Simulation summary

Crystal; Symmetry; Method; Result
Ge(N2H6)F6·H2O; Pnma, no. 62; HSE06; "calculated minimum vertical gap between the valence and conduction bands 8.20 eV; calculated band gap with SOC 8.17 eV"
La2RhAuC; P4/mmm, no. 123; r²SCAN; "imaginary part of the dielectric constant due to interband transitions at 0.5 eV 40; imaginary part of the dielectric constant due to interband transitions at 0.75 eV 19; imaginary part of the dielectric constant due to interband transitions at 1 eV 18; imaginary part of the dielectric constant due to interband transitions at 1.25 eV 22; imaginary part of the dielectric constant due to interband transitions at 1.5 eV 19; imaginary part of the dielectric constant due to interband transitions at 2 eV 18"
ZnSc2Se4; Fd-3m, no. 227; r²SCAN; average energy of the polar longitudinal-optic modes 33 meV
NH4Al(CO3)(OH)2; Pnma, no. 62; r2SCAN+rVV10; "N-projected mean phonon frequency 636 cm⁻¹; H-projected mean phonon frequency 1727 cm⁻¹; Al-projected mean phonon frequency 427 cm⁻¹; C-projected mean phonon frequency 1017 cm⁻¹; O-projected mean phonon frequency 513 cm⁻¹"